DFT results

## glassy 56ZnO–24SiO2–20SnO2 (mol%)
r2SCAN+rVV10 results
remark: a learned potential made the glass
density ρ: 4.973 g/cm3
Young modulus: 91.343 GPa
average number of nearest neighbors per cation: 4.512
mean bond length ⟨d⟩: 1.933 angstrom
formation energy: -2.021 eV per atom

## MgGa2Te4 (I-4, No. 82)
r2SCAN+rVV10 results
density ρ: 5.01 g/cm3
E_compound − E_competing phases: -5 meV atom⁻¹
cohesive energy (E_coh): 3.13 eV per atom

## Ba4MnZn3Ge4 (I-42m)
DFT-r2SCAN results
density ρ: 5.690 g/cm3
nearest-neighbor distance averaged over all atoms: 2.901 angstrom
lattice parameter a: 6.404 angstrom
c-axis lattice parameter: 15.52 angstrom
average distance from the Mn site to its 4 nearest neighbors: 2.680 angstrom

## glassy Si0.72Mg0.14Ti0.08Sc0.06O1.264N0.377
a learned potential results
density ρ: 2.683 g/cm3
atom density: 76.695 atoms/nm³
coordination number averaged over all cations: 4.249

## glassy 24.2Ga2O3–42.2SnO2–33.5ZnO (mol%)
r2SCAN+rVV10 results
remark: a learned potential made the glass
density ρ: 6.02 g/cm3

## Zn3BeS4 (P-43m, No. 215)
DFT-r2SCAN results
density ρ: 3.81 g/cm3
E_compound − E_competing phases: 20 meV atom⁻¹
cohesive energy (E_coh): 3.53 eV per atom

## Ni3AuSn3 (Cm, No. 8)
DFT-PBEsol results
density ρ: 10.29 g/cm3
nearest-neighbor distance averaged over all atoms: 2.548 angstrom
lattice parameter a: 12.10 angstrom
cell parameter along the b axis: 4.055 angstrom
c-axis lattice parameter: 5.044 angstrom
angle between the a and c axes of the conventional cell: 108.2 deg

## La3BiSe6 (Cmc21)
r2SCAN+rVV10 results
density ρ: 5.98 g/cm3

## CaSc2GaZrN5 (P3m1, No. 156)
DFT-r2SCAN results
density ρ: 4.89 g/cm3
E_compound − E_competing phases: 77 meV atom⁻¹
cohesive energy (E_coh): 5.89 eV per atom

## Mn6GePo4 (P4/n, No. 85)
r2SCAN+rVV10 results
density ρ: 7.14 g/cm3
E_compound − E_competing phases: 152 meV atom⁻¹
cohesive energy (E_coh): 3.30 eV per atom

## (BF3)(PF3) (P21)
r2SCAN+rVV10 results
density ρ: 2.26 g/cm3
E_compound − E_competing phases: 21 meV atom⁻¹
cohesive energy (E_coh): 4.65 eV per atom

## ScHf5 (P-62m, No. 189)
DFT-r2SCAN results
density ρ: 11.51 g/cm3
E_compound − E_competing phases: -3 meV atom⁻¹
cohesive energy (E_coh): 5.98 eV per atom
D(EF): 0.60 per eV per atom